Calculated properties

Compound  Symmetry  Functional  Remark  Result
ReCoP  Pnma  BEEF-vdW  -  unit cell volume 143.3 Å³; number of formula units Z 4
Ag4LuO8Sc  I-4, no. 82  DFT (r2SCAN)  -  unit cell volume 333.0 Å³; number of formula units Z 2
CHfPbSn  Pmm2, no. 25  PBE+D3(BJ)  -  unit cell volume 92.68 Å³; number of formula units Z 1; volume per atom 23.17 Å³
AuInSb2  P3m1, no. 156  MACE-MPA-0 (machine-learned potential)  -  unit cell volume (12 atoms) 394.3 Å³
Al3CuLi2  P6_3/mmc, no. 194  DFT (r2SCAN)  -  unit cell volume (Z = 2) 193.9 Å³
Hg3Se2Te  P31m, no. 157  Stillinger-Weber (force field)  -  unit cell volume 358.8 Å³; number of atoms in the cell 12
FI3PdRb2  Amm2, no. 38  r²SCAN+rVV10  -  unit cell volume (Z = 2) 482.4 Å³; volume per atom 34.46 Å³
AlO3Sc  R-3c, no. 167  hybrid DFT (HSE06)  -  unit cell volume (hexagonal axes, 30 atoms) 282.6 Å³
ordered Mo0.5W0.5PBr  P-6m2, no. 187  DFT (LDA)  -  unit cell volume 105.3 Å³; number of atoms in the cell 6; volume per atom 17.54 Å³
MoNi2Si2  Ibam, no. 72  DFT (r2SCAN)  -  unit cell volume 489.2 Å³; number of atoms in the cell 40
Ni5Pd2Zn  I4/mmm, no. 139  DFT (PBEsol)  -  unit cell volume (16 atoms) 188.2 Å³
purple plague (Al2Au)  -  MACE-MPA-0 (machine-learned potential)  -  unit cell volume (12 atoms) 222.6 Å³
BaMgO8W2  I-4m2, no. 119  DFT (PBEsol)  -  unit cell volume 385.9 Å³; number of atoms in the cell 24
Ca2F9K3V  P-3m1, no. 164  r²SCAN+U  -  unit cell volume (Z = 1) 241.3 Å³; volume per atom 16.09 Å³
C2NiY  Amm2, no. 38  rVV10  -  unit cell volume 99.76 Å³; number of atoms in the cell 8
CoFe4Ni  Pm, no. 6  PET-OMat-S (machine-learned potential)  -  unit cell volume 68.66 Å³; number of atoms in the cell 6
Al2Cu  P-3m1, no. 164  EAM (force field)  doubtful: it relaxed to a cell whose proportions differ from the given one's by over 8%  unit cell volume (Z = 1) 41.34 Å³
CaLaNi2Pb2  P-3m1  MACE-MPA-0 (machine-learned potential)  -  unit cell volume 140.5 Å³; number of formula units Z 1
Cs2PtAs4  P42/mmc  DFT (r2SCAN)  -  unit cell volume 486.1 Å³; number of formula units Z 2; volume per atom 34.72 Å³
R8 Ge  -  PET-OMAD-S (machine-learned potential)  -  unit cell volume (hexagonal axes) 489.3 Å³; number of atoms in the cell 24
tetragonal zircon BiVO4  I41/amd  rVV10  -  unit cell volume (24 atoms) 354.5 Å³
Tl2ZnNp3O12  P-1  r²SCAN+U  -  unit cell volume (Z = 1) 319.5 Å³; volume per atom 17.75 Å³
Co3Ga4Ni4Zn  Pmma, no. 51  DFT (r2SCAN)  -  unit cell volume 281.8 Å³; number of atoms in the cell 24
AgO8P2Rh  C2/m, no. 12  DFT (PBEsol)  doubtful  unit cell volume (24 atoms) 288.3 Å³; volume per atom 12.01 Å³